DFT results

Y4ZnC2S [No. 187] was studied in r²SCAN, where its maximum spin moment within an atomic sphere equals 0.21 μ_B. NiFe2Se4 [No. 12] was studied in r²SCAN, where its maximum spin moment within an atomic sphere equals 3.35 μ_B. Within r²SCAN+U, Na2AcPuO6 [P21/c] is found to have a maximum spin moment within an atomic sphere of 1.26 μ_B and a ΔE (lowest non-altermagnetic order minus lowest altermagnetic order) of -1.7 meV per magnetic atom. Within r²SCAN+U, Mn2FeV3(PO4)6 [No. 1] is found to have a maximum spin moment within an atomic sphere of 4.32 μ_B. Within r²SCAN, MnRh6Ir [No. 123] is found to have a maximum spin moment within an atomic sphere of 3.80 μ_B. BaCa2RuO5 [Immm] was studied in r²SCAN, where its maximum spin moment within an atomic sphere equals 1.08 μ_B. Within r²SCAN+U, MgMn2O4 [No. 88] is found to have a maximum spin moment within an atomic sphere of 3.33 μ_B, an average spin splitting in the highest 1 eV of occupied states of 0.175 eV, a mean spin-splitting energy over the first 1 eV of the unoccupied bands of 0.11 eV and a ΔE (lowest non-altermagnetic order minus lowest altermagnetic order) of 0.7 meV per magnetic atom. When PuPd3 (Pm-3m) is measured, the ordered moment is 0.8 μB (for Pu). AuCu3-type PuPd3 [No. 221] was studied in r²SCAN, where its maximum spin moment within an atomic sphere equals 4.62 μ_B.